Computed values

DFT (PBEsol) predicts that BaCuGe3 (I4mm) has a unit cell volume of 204.8 Å³ and a number of atoms in the cell of 10. DFT (PBEsol) gives Ca2HgN (P-3m1) a cell volume V (Z = 1) of 84.72 Å³. SevenNet-l3i5 (machine-learned potential) gives SmZn2Al2 (I4/mmm) (remark: not the ground state) a unit cell volume (Z = 2) of 190.4 Å³. r2SCAN+rVV10 predicts that C12H13ClN2O3 (P21) has a unit cell volume (62 atoms) of 598.9 Å³ and a volume per atom of 9.660 Å³.